W2O2Cl5F (C2/m, monoclinic) was studied in HSE06 (remark: doubtful: it includes the strain energy of another functional's geometry), where its mixing energy relative to WOF3 and WOCl3 in the Cmcm structure equals -60.41 meV/atom.